r2SCAN run on Sc3RhGa3Si2 (space group P-62m, No. 189) finished: bulk modulus B = 117 GPa
r2SCAN run on Ru4Al13 (space group C2/m, No. 12) finished: bulk modulus B = 148 GPa
r2SCAN run on LuOsB2 (space group Pnma, No. 62) finished: bulk modulus B = 230 GPa
r²SCAN+U run on AgFe4F14 (space group P21/c, No. 14) finished: bulk modulus B = 62 GPa